Within HSE06+D3, ZrSe3 (space group P21/m) (+0.8% uniaxial strain along [001]) is found to have a longest distance from Zr to its first shell of neighbours of 2.870 Å and a mean transverse strain of -0.102 %.